Computed values

Crystal, Symmetry, Case, Functional, Remark, Result
CsK2CeBr8, P2/m, -, r²SCAN+rVV10, -, formation energy -1.77 eV per atom
TiSn9O20, "C2/m, no. 12", -, r²SCAN shifted to the HSE06 gap, -, refractive index at 589 nm (at 26° from c) 1.99; refractive index at 589 nm (along b) 2.00; refractive index at 589 nm (at 29° from a) 2.09
Rh3CuZn4, "I4/mmm, no. 139", -, r2SCAN, "metallic, and in good metals electrons carry most of the heat", bulk over shear modulus 2.46; longitudinal sound speed 5.24 km/s; transverse sound speed 2.69 km/s; mean sound speed 3.01 km/s; Debye temperature 381 K; minimum lattice thermal conductivity 1.1 W/(m K)
Sc2SnTe3Se, "R3m, no. 160", -, r2SCAN, -, density 5.25 g/cm³; energy above competing phases 94 meV/atom; cohesive energy 4.09 eV/atom
Na3Sc3SnSe8, "R-3m, no. 166", -, r²SCAN+rVV10, -, nearest neighbours (Sc–Se) 2.71 Å; nearest neighbours (Sn–Se) 2.72 Å; nearest neighbours (Na–Se) 2.95 Å
Al3NP2, P3m1, at 5 GPa, B3PW91, -, computed band gap 1.45 eV
HfCrGe, "P-62m, no. 189", -, r2SCAN, -, field gradient Vzz (Hf) -7.44 ×10²¹ V/m²; field gradient's asymmetry (Hf) 0.01; quadrupole coupling size (Hf) 607 MHz; highest NQR line (Hf) 130 MHz; field gradient Vzz (Cr) 0.63 ×10²¹ V/m²; field gradient's asymmetry (Cr) 0.02
SrAgSeF, P4/nmm, "(102) surface, ending in AgF over Se", r2SCAN, -, surface energy 0.51 J/m²
thallous thiocarbonate(11-1) surface, "C2/c, no. 15", "terminated by S over TlS, from the bulk band edges", HSE06, -, surface ionization energy 5.65 eV
Cs3AgO(10-10) surface, "P63/mmc, no. 194", -, r2SCAN, -, surface energy 0.10 J/m²
MnFeSe4, "P2/m, no. 10", -, r²SCAN+rVV10, -, elastic constant (C11) 102 GPa; elastic constant (C12) 26.8 GPa; elastic constant (C13) 25.7 GPa; elastic constant (C22) 110 GPa; elastic constant (C23) 25.6 GPa; elastic constant (C33) 35.4 GPa
ordered HfNiCuIn0.5Al0.5, "P-4m2, no. 115", -, r2SCAN, -, "electrons per atom (filled shells, Hf 5d) 3.3; band centre from the Fermi level (filled shells, Hf 5d) -2.68 eV; electrons per atom (filled shells, Ni 3d) 8.9; band centre from the Fermi level (filled shells, Ni 3d) -1.96 eV; electrons per atom (filled shells, Cu 3d) 9.7; band centre from the Fermi level (filled shells, Cu 3d) -3.66 eV"
dinickel orthosilicate olivine, -, T/K = 300, r²SCAN+U, -, frequency below which heat is carried (50%) 77 cm-1; frequency below which heat is carried (90%) 169 cm-1
ordered Hf0.5Zr0.5TiPd, "I4/mmm, no. 139", "I4/mmm ordered phase, 80% dissimilar pairs", BEEF-vdW, doubtful: it includes the strain energy of another functional's geometry, energy relative to the I4/mmm order with 100% unlike pairs 0.171 meV/atom
LuWO4Cl(010) surface, "P-1, no. 2", "terminated by Cl over O, from the bulk band edges", r2SCAN, -, surface electron affinity 4.60 eV
Nb2NiGe2, "C2/m, no. 12", -, r2SCAN, -, interband ε2 (3 eV) 16; interband ε2 (5 eV) 11